Simulation summary

trigonal MgAl3O in P3m1 was studied in PET-MAD, harmonic, at constant volume, on a structure that the potential relaxed and DFT didn't, where its constant-volume heat capacity C_V at 298 K (MLIP, harmonic approximation) equals 104.5 J/(mol K).
Within a learned potential, harmonic, at constant volume, on a structure that the potential relaxed and DFT didn't, trigonal Ca2In2S5 in P-3m1 is found to have a constant-volume heat capacity C_V at 298 K (MLIP, harmonic approximation) of 204.3 J/(mol K).